## 1T-tin diselenide
BLYP results
remark: it relaxed far from the starting structure
cell volume V: 157.8 Å³
number of formula units Z: 1
volume per atom: 52.60 Å³